Simulation summary

| crystal | theory | result |
|---|---|---|
| SiO₂(110) [I4̄2d]/Ge₄As₂Te₇(0001) junction | r2SCAN+rVV10 | shortest distance across 2.36 Å |
| GaPO₄(0001)/KNO₃(112̄0) junction | r2SCAN+rVV10 | shortest distance across 1.86 Å |
| PtCoO₂(011̄2)/FeSe₂(101) junction | r2SCAN+rVV10 | shortest distance across 2.26 Å; interface dipole 0.57 eV |
| InGaSb₂(001) [zincblende (100)]/MgB₄(101) junction | r2SCAN+rVV10 | shortest distance across 2.14 Å |
| P63/mmc PtSb(10-11) on P21/m HfSe3(001) | r2SCAN+rVV10 | shortest distance across 2.47 Å; interface dipole -0.20 eV |
| SrPd₂(110)/MoO₃(100) junction | r2SCAN+rVV10 | shortest distance across 2.30 Å; interface dipole -3.73 eV |
| Er(0001)/hexagonal MoS₂(0001) junction | r2SCAN+rVV10 | shortest distance across 2.66 Å; interface dipole -1.56 eV |
| ZrRu(110)/cubic GaN(110) junction | r2SCAN+rVV10 | shortest distance across 2.34 Å; interface dipole 0.64 eV |
| RuO₂(100)/Ca₃WO₆(010) junction | r2SCAN+rVV10 | shortest distance across 1.89 Å; interface dipole 1.30 eV |
| P63/mmc La(0001) on F-43m BP(110), fit 3 | r2SCAN+rVV10 | shortest distance across 2.49 Å; interface dipole -2.03 eV |
| YPd₃(111)/ZnO₂H₂(010) junction | r2SCAN+rVV10 | shortest distance across 2.25 Å; interface dipole 0.25 eV |
| CuCl(110)/BiAlO₃(112̄0) junction | r2SCAN+rVV10 | shortest distance across 1.85 Å |
| Bi(011̄2)/AlSb(110) junction | r2SCAN+rVV10 | shortest distance across 2.81 Å; interface dipole -0.520 eV |
| CuTe(001)/hexagonal CdSe(112̄0) junction | r2SCAN+rVV10 | shortest distance across 3.57 Å; interface dipole -0.24 eV |
| VB(010)/Rb₂CaH₄(001) junction | r2SCAN+rVV10 | shortest distance across 1.88 Å; interface dipole 3.18 eV |
| LaRh₂(110)/CuAlSe₂(110) junction | r2SCAN+rVV10 | shortest distance across 2.40 Å; interface dipole -0.941 eV |
| tetragonal MoO₂(100)/Cr₂O₃(011̄2) junction | r2SCAN+rVV10 | shortest distance across 1.89 Å; interface dipole 2.26 eV |
| P-62m Pd2Ge(10-10) on Fm-3m CaF2(111) | r2SCAN+rVV10 | shortest distance across 2.37 Å; interface dipole 0.65 eV |
| Sb(0001)/Ag₂BaSnSe₄(010) junction | r2SCAN+rVV10 | shortest distance across 3.29 Å; interface dipole -0.28 eV |
| P63/mmc Nb2GaC(0001) on R-3c AlF3(0001) | r2SCAN+rVV10 | shortest distance across 2.13 Å; interface dipole -1.96 eV |
| Cu₃Al(021)/hexagonal Si₃N₄(101̄0) junction | r2SCAN+rVV10 | shortest distance across 1.90 Å; interface dipole -0.58 eV |
| P63/mmc Ta3AlC2(0001) on Fd-3m CoCr2O4(111) | r2SCAN+rVV10 | shortest distance across 2.04 Å; interface dipole 0.597 eV |
| Fm-3m TaC(100) on R-3m CdCN2(11-20) | r2SCAN+rVV10 | shortest distance across 2.32 Å; interface dipole 0.27 eV |
| Nb₃Pt(111)/hexagonal ZnS(0001)A [4H polytype] junction | r2SCAN+rVV10 | shortest distance across 2.36 Å; interface dipole -0.58 eV |
| Pd₁₃Te₃(100)/Sr₂ZnN₂(001) junction | r2SCAN+rVV10 | shortest distance across 2.06 Å; interface dipole 3.13 eV |
| P42/mnm TaO2(100) on I-42m Cu2CdGeSe4(103) | r2SCAN+rVV10 | shortest distance across 2.36 Å |
| Zn(0001)/Sn₂S₃(001) junction | r2SCAN+rVV10 | shortest distance across 2.40 Å; interface dipole -0.44 eV |
| HoHg(110)/ZrSe₃(001) junction | r2SCAN+rVV10 | shortest distance across 2.97 Å; interface dipole -0.999 eV |
| BeO₂H₂(011)/Si(100) junction | r2SCAN+rVV10 | shortest distance across 1.74 Å; interface dipole -1.51 eV |
| hexagonal C(0001)/rhombohedral Ga₂O₃(0001) junction | r2SCAN+rVV10 | shortest distance across 2.89 Å; interface dipole -0.857 eV |
| BaNb₄O₆(001)/ZnSe(110) junction | r2SCAN+rVV10 | shortest distance across 2.76 Å; interface dipole -1.63 eV |
| GaAs(100)/BeTe(100) junction, coincidence cell 2 | r2SCAN+rVV10 | shortest distance across 2.25 Å |